| formula | space group | system | expt. | method | remark | result |
|---|---|---|---|---|---|---|
| Ba2Cu3Au | Fmmm | - | - | DFT (r2SCAN) | - | energy above hull (E_hull) 53 meV/atom; cohesive energy of the solid 3.43 eV per atom; DOS at the Fermi level 0.39 per eV per atom; unrenormalised electronic heat capacity coefficient 5.46 mJ/(mol K²); theoretical density 7.17 g/cm³; E_form (SOC) -0.231 eV per atom |
| Ba3Ag9Au2 | #71 | - | - | DFT (r2SCAN) | - | energy above hull (E_hull) 61 meV/atom; cohesive energy of the solid 3.03 eV per atom; DOS at the Fermi level 0.32 per eV per atom; unrenormalised electronic heat capacity coefficient 10.5 mJ/(mol K²); theoretical density 8.72 g/cm³; E_form (SOC) -0.256 eV per atom |
| PdAg2Sn4 | C2/m | - | - | DFT (r2SCAN) | - | energy above hull (E_hull) 64 meV/atom; cohesive energy of the solid 3.35 eV per atom; DOS at the Fermi level 0.36 per eV per atom; unrenormalised electronic heat capacity coefficient 5.95 mJ/(mol K²); theoretical density 8.42 g/cm³; E_form (SOC) -0.077 eV per atom |
| Sr3Y2Ge3O12 garnet | - | - | - | DFT (r2SCAN) | - | constant-volume heat capacity (Cv, 50 K) 60 J/(mol K); constant-volume heat capacity (Cv, 100 K) 170 J/(mol K); constant-volume heat capacity (Cv, 200 K) 314 J/(mol K); constant-volume heat capacity (Cv, 298 K) 386 J/(mol K); constant-volume heat capacity (Cv, 600 K) 464 J/(mol K); constant-volume heat capacity (Cv, 1000 K) 486 J/(mol K) |
| Lu3Os4Si13 | Pm-3n | - | - | DFT (r2SCAN) | - | energy above hull (E_hull) 113 meV/atom; cohesive energy of the solid 5.74 eV per atom; DOS at the Fermi level 0.25 per eV per atom; unrenormalised electronic heat capacity coefficient 11.6 mJ/(mol K²); theoretical density 8.27 g/cm³; E_form (SOC) -0.424 eV per atom |
| Co3Al (110) surface | #225 | slab thickness = 4.0 Å | - | PBEsol+DMFT | - | Sommerfeld constant 112.52 mJ/(mol K²) |
| Mg3MnPd6 | P21/m | - | - | DFT (r2SCAN) | - | energy above hull (E_hull) 32 meV/atom; cohesive energy of the solid 3.88 eV per atom; DOS at the Fermi level 0.28 per eV per atom; unrenormalised electronic heat capacity coefficient 6.7 mJ/(mol K²); theoretical density 8.28 g/cm³ |
| Ru3PtAl4 (11-20) surface | #166 | slab thickness = 8.4 Å | - | PBEsol+DMFT | - | Sommerfeld constant 12.200 mJ/(mol K²) |
| Sc2S2Se | #71 | - | - | DFT-PBEsol | - | lowest zone-center optical phonon frequency (negative if imaginary) 69.32 cm⁻¹; mean high-frequency relative permittivity 9.292; average linear CTE at room temperature 9.928 ppm/K; Grüneisen parameter at room temperature 0.955; isobaric heat capacity at room temperature 114.85 J/(mol K); 298.15 K entropy 148.50 J/(mol K) |
| Zr2TiPt | P4/mmm | - | - | PBEsol+DMFT | - | Sommerfeld constant 9.080 mJ/(mol K²) |
| YSc2Mg | Immm | - | - | DFT (r2SCAN) | - | energy above hull (E_hull) 69 meV/atom; cohesive energy of the solid 3.46 eV per atom; DOS at the Fermi level 1.29 per eV per atom; unrenormalised electronic heat capacity coefficient 12.16 mJ/(mol K²); theoretical density 3.20 g/cm³ |
| amorphous SiB0.833C1.583N0.75 (mass density 3.048 g cm⁻³) | - | - | - | r²SCAN+rVV10 | a learned potential made the glass | phonon entropy at room temperature 0.937 k_B per atom; zero-point energy 127 meV/atom |
| Pd2SnTe | #14 | - | - | DFT (r2SCAN) | - | energy above hull (E_hull) 8 meV/atom; cohesive energy of the solid 3.88 eV per atom; DOS at the Fermi level 0.33 per eV per atom; unrenormalised electronic heat capacity coefficient 3.12 mJ/(mol K²); theoretical density 8.98 g/cm³; E_form (SOC) -0.443 eV per atom |
| A15 Mo3Ge | Pm-3n | - | - | r²SCAN, quasi-harmonic to first order, at constant pressure, with the electrons' part, if any | - | r2SCAN isobaric heat capacity at room temperature 94.8 J/(mol K) |
| Zr9Ni2P4 | #127 | - | - | DFT (r2SCAN) | - | 50 K vibrational entropy 27 J/(mol K); 100 K vibrational entropy 122 J/(mol K); 200 K vibrational entropy 306 J/(mol K); 298 K vibrational entropy 438 J/(mol K); 600 K vibrational entropy 688 J/(mol K); 1000 K vibrational entropy 876 J/(mol K) |
| amorphous Zn74Hf15Sn11 oxide | - | - | - | r²SCAN+rVV10 | a learned potential made the glass | phonon entropy at room temperature 2.72 k_B per atom; zero-point energy 60.3 meV/atom |
| Ca4SeS3 | P2/c | - | - | DFT (r2SCAN) | - | 50 K vibrational entropy 13.6 J/(mol K); 100 K vibrational entropy 64.8 J/(mol K); 200 K vibrational entropy 165.6 J/(mol K); 298 K vibrational entropy 236.8 J/(mol K); 600 K vibrational entropy 371.2 J/(mol K); 1000 K vibrational entropy 472.0 J/(mol K) |
| NiPt | #38 | +1% uniaxial deformation along [001], cell otherwise fixed | unstrained Pt0.5Ni0.5 (alloy, disordered fcc, Fm-3m): Sommerfeld coefficient 12.81 mJ/(mol K²) (polycrystal, disordered, low-temperature specific heat) | PBEsol+DMFT | - | Sommerfeld constant 23.12 mJ/(mol K²) |
| Hg2NpO4 | #2 | - | - | r²SCAN+rVV10 | - | 50 K vibrational entropy 44.1 J/(mol K); 100 K vibrational entropy 91.7 J/(mol K); 200 K vibrational entropy 166.6 J/(mol K); 298 K vibrational entropy 221.9 J/(mol K); 600 K vibrational entropy 333.2 J/(mol K); 1000 K vibrational entropy 420.0 J/(mol K) |
| Ni5Sb | Cmmm | - | - | PBEsol+DMFT | - | Sommerfeld constant 24.426 mJ/(mol K²) |
| In8Bi7Sb | F-43m | - | - | r²SCAN+rVV10, harmonic | - | r2SCAN ratio of the top to the bottom of the first phonon gap (1 if gapless) 1.16; r2SCAN ZPE 18.1 meV/atom; harmonic vibrational entropy at 298 K from r2SCAN 794 J/(mol K) |
| Ti2Sb | #139 | - | - | DFT (r2SCAN) | - | energy above hull (E_hull) 0.0 meV/atom; cohesive energy of the solid 4.52 eV per atom; DOS at the Fermi level 0.74 per eV per atom; unrenormalised electronic heat capacity coefficient 5.19 mJ/(mol K²); theoretical density 6.35 g/cm³; E_form (SOC) -0.545 eV per atom |
| Zr4CoAg | #123 | - | - | DFT (r2SCAN) | - | energy above hull (E_hull) 4 meV/atom; cohesive energy of the solid 5.21 eV per atom; DOS at the Fermi level 0.50 per eV per atom; unrenormalised electronic heat capacity coefficient 7.08 mJ/(mol K²); theoretical density 7.36 g/cm³ |
| B2 VRu | #221 | - | - | PBEsol+DMFT | - | Sommerfeld constant 10.092 mJ/(mol K²) |